When Pt4AgB (space group C2/c) is calculated with r²SCAN, the plasma frequency ω_p is 4.44 eV, the root-mean-square Fermi velocity is 5.55 ×10⁵ m/s, the figure of merit ρ_0λ is 14.6 ×10⁻¹⁶ Ω m², the lowest plasma frequency ω_p is 3.96 eV, the ω_p,max is 4.78 eV and the product of resistivity and electron mean free path along the most favourable axis is 13.1 ×10⁻¹⁶ Ω m².
We ran r2SCAN+rVV10 on the (110) surface of Nd2CdSb4 (space group P-4m2) and found that its surface energy is 0.85 J/m2.
When Nb3Mn2Ga3 (space group Immm) is calculated with r²SCAN, the maximum local spin magnetic moment μ_spin within a sphere is 3.43 μ_B.
We ran r²SCAN on the (0001) surface plane of BaO8V2Zn2 (space group P-3, No. 147) (outermost layer a half layer of Ba, subsurface 3 O) and found that its occupied surface-state energy relative to the VBM is 0.18 eV and its isotropic surface stress f (tensile positive) is -1.4 N/m.
We ran r2SCAN+rVV10 on C10H6Br2Cl2CuF2N2 (space group P21/c, No. 14) and found that its m_h* at 9° from [101] is 30 m0.
We ran r²SCAN on InMg2Rh4Sc (space group P4/mmm, No. 123) and found that its free-carrier plasma energy without interband screening is 5.02 eV, its minimum Drude plasma frequency over polarization directions is 4.78 eV, its lowest plasmon frequency is 14.39 eV, its localised surface plasmon Q factor (−ε_1/ε_2) for 633 nm light is 0.09, its solar absorptance of an opaque sample is 42 % and its daylight transmittance of a 10 nm film is 26 %.
When CaCl6Li2Sr (space group R3, No. 146) is calculated with r2SCAN+rVV10 shifted to the HSE06 gap, the energy at which direct absorption first reaches 1 per micrometre is 7.08 eV, the calculated absorption onset energy minus bandgap is 0.09 eV, the energy at which direct absorption first reaches 10 per micrometre is 7.51 eV, the α at 589 nm (direct transitions only) is 0.00 per μm and the theoretical maximum power conversion efficiency of a 0.5 μm thick solar cell from direct absorption is 0.0 %.
We ran HSE06, on the structure from r2SCAN+U, of the electrons alone, at long wavelengths on Fe7O18Ti5 (space group P1, No. 1) and found that its birefringence δ is 0.250 and its optical refractive index is 2.396.
When InPd3Sc2 (space group P-3m1, No. 164) is calculated with r²SCAN, the electronic density of states at the Fermi level N(E_F) is 0.55 per eV per atom.
When Ba6S3Se5Zr (space group Fmm2, No. 42) is calculated with r²SCAN, the lattice constant a is 12.81 Å, the lattice constant b is 12.95 Å, the lattice constant c is 12.90 Å, the volumetric mass density is 4.366 g/cm³ and the mean nearest-neighbour distance is 2.970 Å.
When O5SeW2 (space group I4/mmm, No. 139) is calculated with HSE, the B_0 is 214 GPa.
When the rock salt-structured MgO (110)–Hf (0001) interface is calculated with r2SCAN+rVV10 (remark: this method failed a lab check: a work of adhesion's change between two substrates), the ideal work of separation (W_sep) is 2.46 J/m2, the adhesion work (no more than twice the surface energy of the metal) is 2.46 J/m2 and the Young–Dupré contact angle is 82 degrees.